First-principles data

According to M06-SX, HfO2 [Pa-3] (on the lattice of PtO2) has a calculated smallest direct gap of 7.189 eV and a median energy of the optical transitions of 12.48 eV. When unstrained HfO2 (phase not stated) is measured, the smallest direct gap is 5.9 eV.